r2SCAN with HSE06 band edges run on Sr2VN3 (C2/c), V vacancy, in the growth that favours it most (remark: further charges may be stable) finished: formation energy in the -3 charge state with the Fermi level at the valence band maximum = 10.37 eV, formation energy in the -4 charge state with the Fermi level at the valence band maximum = 12.93 eV, formation energy in the -5 charge state with the Fermi level at the valence band maximum = 15.51 eV
r2SCAN+rVV10 run on Ca2TiS4 (Pbam) finished: crystal density = 2.87 g/cm^3, energy relative to the most stable decomposition products = 75 meV per atom, cohesive energy = 5.08 eV atom⁻¹
DFT (r2SCAN) run on Sr4Cu2WMoO12 (P4/m) finished: average on-site force constant of Sr = 95 N/m, average on-site force constant of Cu = 191 N/m, average on-site force constant of W = 606 N/m, average on-site force constant of Mo = 531 N/m, average on-site force constant of O = 192 N/m
hybrid DFT (HSE06) run on Al2C2CrNb3(11-20) surface (#156), 6.1 Å film finished: theoretical band gap = 0.00 eV
DFT (r2SCAN) run on indium metal (#69) finished: density of states at the Fermi level = 0.45 per eV per atom
r2SCAN+rVV10 run on BaMgPSbSr (#36), at 300 K finished: size of cubic forces relative to harmonic forces in per cent for classical thermal motion = 18, 100 × τ_4ph⁻¹/τ_total⁻¹ for heat-carrying modes = 5, percent of lattice heat conduction due to interband phonon tunneling = 3
DFT (PBEsol) run on TaW2Mo2 (I4/mmm) finished: bulk modulus B = 282 GPa
rVV10 run on Ag2CS3 (#11) finished: min. optical phonon freq. at Γ (imag. as negative) = 14.10 cm⁻¹
r2SCAN+U shifted to the HSE06 gap run on perovskite CdVO3 (Pnma) finished: RI (long-wavelength limit) = 2.58, optical dielectric constant = 6.63, refractive index n (λ = 589 nm) = 2.91, long-wavelength refractive-index anisotropy = 0.255, Δn(589 nm) = 0.508, photon energy hν at the 1 per micron onset of direct absorption = 1.95 eV
r2SCAN+rVV10 run on Fr2PoO3 (P-3) finished: shortest Po–O distance = 1.97 Å, shortest Fr–O distance = 3.08 Å
DFT (r2SCAN) run on AgAsO5Ti (#15) finished: occupation n_4d per Ag atom = 9.9, occupied Ag 4d band center relative to the valence band maximum = -1.13 eV, occupation n_3d per Ti atom = 1.9, occupied Ti 3d band center relative to the valence band maximum = -4.24 eV, occupation n_4s per As atom = 0.5, occupied As 4s band center relative to the valence band maximum = -9.83 eV
DFT (r2SCAN) run on AgZnIn2 (R-3m) finished: reflectance at 450 nm = 82 %, reflectance at 550 nm = 81 %, reflectance at 633 nm = 81 %, reflectance at 650 nm = 80 %
r2SCAN+rVV10 run on AgFe2InTe4(102) surface (#121) finished: surface energy σ = 0.43 J m⁻²
r2SCAN with HSE06 band edges run on spinel magnesium thioindate, S_i, in the growth that favours it most (remark: further charges may be stable) finished: ΔHf (EF = E_VBM + Eg/2) = 1.50 eV
DFT (r2SCAN) run on GaLa3Ru3 (#63) finished: bare conduction-electron plasma energy Ep = 2.91 eV, minimum Drude plasma frequency over polarization directions = 2.27 eV, lowest-energy plasmon = 10.94 eV, solar-weighted absorptance of an optically thick sample = 40 %, visible light transmittance of a 10 nm film = 17 %, hyperbolic bandwidth = 0.00 eV
DFT (r2SCAN) run on GeSe4Zn2 (#82) finished: shear modulus μ = 26.7 GPa, Young's modulus E = 66.9 GPa, transverse contraction ratio = 0.25, crystal density = 5.15 g/cm^3, bulk modulus of elasticity = 44.5 GPa, A^U = 0.90
DFT (r2SCAN) run on Ga2GeSr8 (#12) finished: shear modulus μ = 12.3 GPa, Young's modulus E = 30.6 GPa, transverse contraction ratio = 0.24, crystal density = 3.64 g/cm^3, bulk modulus of elasticity = 18.7 GPa, A^U = 1.5
DFT (r2SCAN) run on Ge3La2Pt4Zn (#115) finished: EFG Vzz (La) = -2.40 ×10²¹ V/m², lanthanum electric field gradient (EFG) asymmetry parameter = 0.71, absolute value of the nuclear quadrupole coupling constant of lanthanum = 11.9 MHz, highest nuclear quadrupole resonance frequency of lanthanum = 2.42 MHz, EFG Vzz (Zn) = 1.80 ×10²¹ V/m², zinc electric field gradient (EFG) asymmetry parameter = 0.00
DFT (r2SCAN) run on KCa2(HPO4)(H2PO4)3·2H2O (#1) finished: EFG Vzz (K) = 2.44 ×10²¹ V/m², potassium electric field gradient (EFG) asymmetry parameter = 0.36, absolute value of the nuclear quadrupole coupling constant of potassium = 3.56 MHz, highest nuclear quadrupole resonance frequency of potassium = 1.82 MHz
DFT (r2SCAN) run on Cu3LaO4 (#223) finished: centroid of the phonon DOS = 259 cm⁻¹, first-moment Debye temperature = 498 K, width of the largest phonon bandgap = 0 cm⁻¹, ZPVE = 48.3 meV per atom, isochoric specific heat capacity (298 K) = 0.437 J/g·K
DFT (r2SCAN) run on Mg5In6 (C2/m) finished: formation energy from the elements = -0.11 eV atom⁻¹
DFT (r2SCAN) run on AlRh5Ti2(010) surface (#55) finished: surface energy σ = 2.52 J m⁻²
r2SCAN+rVV10 run on Au(001)/Hf-terminated SrHfO3(010) (orthorhombic perovskite structure) finished: interface spacing = 2.36 Å
DFT (r2SCAN) run on Ca2GaAlO5 (Ima2) (remark: without LO-TO splitting) finished: highest phonon wavenumber at q = 0 (without LO–TO splitting) = 770 cm⁻¹